First-principles data

[r2SCAN meta-GGA] Sc5Ir4Si10 in P4/mbm, (100) surface, ending in Sc over Si: work function = 3.8 eV
[r2SCAN meta-GGA] V4Rh in No. 12, (510) facet: work function = 4.6 eV